DFT results

We ran r2SCAN on GaAl3N4 (Pm, monoclinic) and found that its mean Bader basin volume V_Bader of Ga is 9.0 Å³, its mean Bader basin volume V_Bader of Al is 3.8 Å³ and its mean Bader basin volume V_Bader of N is 16.2 Å³. When Zr4CoRu3 (P4/mmm) is calculated with r2SCAN, the wavelength at the reflectance minimum is 460 nm and the dip reflectivity R_dip is 49 %. We ran r2SCAN on a (11-1) slab of Ni14O15 (C2/m, monoclinic) and found that its specific surface energy is 1.2 J/m². We ran r2SCAN on tetralithium orthosilicate (Li4SiO4) (Cmcm, orthorhombic) and found that its volume is 9 Å3/atom. We ran r2SCAN on Ga2Al2PAs3 (Cm, monoclinic) and found that its volume is 22 Å3/atom. We ran r2SCAN on La2Pt4ZnGe3 (P-4m2, tetragonal) and found that its interband imaginary permittivity ε″ at 0.5 eV is 71, its interband imaginary permittivity ε″ at 0.75 eV is 48, its interband imaginary permittivity ε″ at 1 eV is 28, its interband imaginary permittivity ε″ at 1.25 eV is 21, its interband imaginary permittivity ε″ at 1.5 eV is 18 and its interband imaginary permittivity ε″ at 2 eV is 13. When the neutral Ag_Al defect in AgAlSnTe4 (I-4, tetragonal) (supercell size: 35 atoms, reference: pure elements) is calculated with PBEsol+D3(BJ) (remark: doubtful: it includes the strain energy of another functional's geometry), the ΔE_f is 1.8 eV. When hole-type charge carriers in TlBS3 (P21/c, monoclinic) is calculated with r2SCAN with spin–orbit coupling, the thermopower at 300 K for a doping level of 1e+18 cm⁻³ is 561 μV/K, the thermopower at 300 K for a doping level of 1e+19 cm⁻³ is 364 μV/K, the thermopower at 300 K for a doping level of 1e+20 cm⁻³ is 177 μV/K and the thermopower at 300 K for a doping level of 1e+21 cm⁻³ is 49 μV/K.